DFT results

| Formula | Space group | Method | Result |
|---|---|---|---|
| Mn$_{2}$CoNi | Fm$\bar{3}$m | DFT-r2SCAN | mass density 7.89 g/cm³; cohesive energy of the solid 4.21 eV per atom; N(E$_{F}$) 0.421 per eV per atom |
| CsRb$_{2}$Au$_{3}$As$_{2}$ | R$\bar{3}$m | r2SCAN+rVV10 | atomic volume 30 A^3/atom |